DFT results

We ran r²SCAN on AlGa₄Au₃Sr₂ (P4̄m2) and found that its Poisson ratio is 0.34, its density is 8.43 g/cm³, its hydrostatic bulk modulus is 75.3 GPa and its longitudinal sound speed is 3.62 km/s.